Q: What does HSE06 on a learned potential's paths give for S migration by the interstitial mechanism in ottemannite Sn2S3 (Pnma) (path: the easiest)?
A: The migration barrier is 0.51 eV.

Q: What does r2SCAN meta-GGA give for interstitial sulfur diffusion in rutile SnO$_2$ (+2 charge state) (remark: this method missed its lab check)?
A: The migration barrier (along [0 0 1]) is 1.29 eV.

Task: estimate the HSE06 hybrid DFT result for Cr migration by the interstitial mechanism in ZnTe (zinc-blende, charge +1, unpaired electrons: 5) (remark: this method missed its lab check).
Answer: migration barrier (in all three dimensions) 0.36 eV

Task: estimate the r2SCAN meta-GGA result for vacancy-assisted diffusion of substitutional molybdenum on platinum sites in fcc Pt (#225).
Answer: migration barrier (in all three dimensions) 2.65 eV, top of the highest hop in which the guest moves 2.65 eV, activation energy of diffusion 3.14 eV, vacancy formation energy 0.58 eV and solute-vacancy binding energy (positive if they attract) 0.09 eV

Task: estimate the r2SCAN meta-GGA result for vacancy-assisted diffusion of substitutional magnesium on yttrium sites in rhombohedral YOF (#166) (-4 charge state) (remark: 1 of the search's elastic bands or relaxations gave no result, which could hide a lower path; The guest and the vacancy have formal charges of one sign, so they may repel, and be kept together only by the definition).
Answer: migration barrier (within the (0 0 1) plane) 2.89 eV, top of the highest hop in which the guest moves 2.05 eV and upper bound on the migration barrier (in all three dimensions) 3.33 eV

Q: What does r2SCAN meta-GGA give for interstitial bromine diffusion in hexagonal La$_2$O$_3$ (#164) (-1 charge state)?
A: The migration barrier (within the (0 0 1) plane) is 0.91 eV and the upper bound on the migration barrier (in all three dimensions) is 2.39 eV.

Task: estimate the r2SCAN meta-GGA result for Ta migration by the interstitial mechanism in AlAs (zinc-blende, charge +2, unpaired electrons: 3) (remark: If the spin changes on the way, to 1 unpaired electrons, the barrier in r2SCAN could be as low as 2.27 eV; If the spin changes on the way, to 1 unpaired electrons, the barrier in HSE06 could be as low as 2.34 eV).
Answer: migration barrier (in all three dimensions) 2.45 eV

Q: What does HSE06 hybrid DFT give for interstitial chromium diffusion in wurtzite ZnO (+3 charge state, unpaired electrons: 3) (remark: this method missed its lab check)?
A: The migration barrier (within the (0 0 1) plane) is 1.26 eV.

Q: What does HSE06 hybrid DFT give for interstitial silver diffusion in rutile TiO$_2$ (+2 charge state, unpaired electrons: 1) (remark: The test that the top is a first-order saddle didn't settle; this method missed its lab check)?
A: The migration barrier (along [0 0 1]) is 0.54 eV.

Q: What does HSE06 on a learned potential's paths give for copper vacancy hopping in Cu$_2$CdSiTeSe$_3$ (#8) (ion charge: 1, path: the easiest)?
A: The migration barrier is 0.79 eV.

Task: estimate the HSE06 on a learned potential's paths result for Li migration by the interstitial mechanism in LiBr·H2O (Cmcm) (charge: 1, path: the easiest).
Answer: migration barrier 0.23 eV

Task: estimate the r2SCAN meta-GGA result for vacancy-assisted diffusion of substitutional beryllium on aluminum sites in corundum Al$_2$O$_3$ (#167) (-4 charge state) (remark: The guest and the vacancy have formal charges of one sign, so they may repel, and be kept together only by the definition).
Answer: migration barrier (within the (0 0 1) plane) 2.14 eV, top of the highest hop in which the guest moves 1.08 eV and upper bound on the migration barrier (in all three dimensions) 2.30 eV

Q: What does r2SCAN meta-GGA give for Mo migration by the vacancy mechanism in Ni (Fm-3m) (fcc, on Ni's site, paired with a vacancy of Ni)?
A: The migration barrier (in all three dimensions) is 1.17 eV, the top of the highest hop in which the guest moves is 1.17 eV, the activation energy of diffusion is 2.63 eV, the vacancy formation energy is 1.52 eV and the solute-vacancy binding energy (positive if they attract) is 0.06 eV.
Measurements on Ni (Fm-3m) find an activation energy of diffusion of 2.99 eV (for Mo, below 1 at% Mo).

Task: estimate the RPA+ on r2SCAN's orbitals result for Cl migration by the vacancy mechanism in NaCl (rock-salt, charge +1).
Answer: migration barrier (one hop, over the shortest distance, 3.97 Å) 0.81 eV

Q: What does RPA+ on HSE06's orbitals give for interstitial lanthanum diffusion in diamond-cubic Si (+3 charge state) (remark: At the highest saddle the closed shell isn't the lowest electronic state; If the spin changes on the way, to 2 unpaired electrons, the barrier in r2SCAN could be as low as 0.94 eV; If the spin changes on the way, to 2 unpaired electrons, the barrier in HSE06 could be as low as 1.17 eV; The program warned of gap_may_close)?
A: The migration barrier (in all three dimensions) is 1.17 eV.

Task: estimate the r2SCAN on a learned potential's paths result for Ag migration by the interstitial mechanism in Ag2GeS3 (Cmc21) (charge: 1, path: the easiest).
Answer: migration barrier 0.06 eV

Q: What does HSE06 hybrid DFT give for Cl migration by the interstitial mechanism in GeO2 (α-quartz, charge +1) (remark: this method missed its lab check)?
A: The migration barrier (along [0 0 1]) is 0.89 eV.

Q: What does RPA+ on HSE06's orbitals give for interstitial hydrogen diffusion in zinc-blende ZnSe (+1 charge state) (remark: this method missed its lab check)?
A: The migration barrier (in all three dimensions) is 0.61 eV.

Task: estimate the HSE06 hybrid DFT result for H migration by the interstitial mechanism in CdTe (F-43m) (zinc-blende, charge -1).
Answer: migration barrier (in all three dimensions) 0.78 eV

Task: estimate the HSE06 on a learned potential's paths result for Zn migration by the vacancy mechanism in Zn2SnO4 (P4122) (charge: 2, path: the easiest).
Answer: migration barrier 0.25 eV

Q: What does RPA+ on r2SCAN's orbitals give for interstitial gold diffusion in ordered zinc-blende Si$_{0.5}$Ge$_{0.5}$ (+1 charge state)?
A: The migration barrier (in all three dimensions) is 0.32 eV.

Q: What does HSE06 hybrid DFT give for Ag migration by the interstitial mechanism in LiTaO3 (R3c) (rhombohedral, charge +1)?
A: The migration barrier (in all three dimensions) is 2.02 eV.

Q: What does RPA+ on HSE06's orbitals give for interstitial hafnium diffusion in wurtzite AlN (+4 charge state) (remark: In r2SCAN a form with the displaced host atom further from the guest, or the host further rearranged, lies up to 0.6 eV below the lowest compact form; this method missed its lab check)?
A: The migration barrier (within the (0 0 1) plane) is 1.78 eV.

Task: estimate the HSE06 hybrid DFT result for interstitial arsenic diffusion in bixbyite Sc$_2$O$_3$ (#206) (-1 charge state).
Answer: migration barrier (in all three dimensions) 1.16 eV